DFT results

Q: What does r²SCAN give for the (001) facet of BaZrO3 (barium zirconium oxide) (Imma) (terminated by a half-occupied layer of O over BaZrO, from the bulk band edges)?
A: The E_vac − E_VBM is 6.30 eV.

Q: What does PBEsol give for NbCoB3 (Cmcm)?
A: The magnetic moment is 0.00 μB per atom.

Task: estimate the r²SCAN+rVV10 result for K2 Pb2 Se6 U1 (C2/m).
Answer: mean Bader effective charge QB of K 0.81 e, mean Bader effective charge QB of Pb 0.96 e, mean Bader effective charge QB of U 1.99 e and mean Bader effective charge QB of Se -0.92 e

Q: What does r²SCAN give for Ba1 Cu2 La2 N3 (I4/mmm)?
A: The mass per unit volume is 6.62 g/cc, the formation energy with respect to competing phases is 109 meV atom⁻¹, the atomisation energy per atom is 4.85 eV atom⁻¹ and the DOS at EF is 0.21 per eV per atom.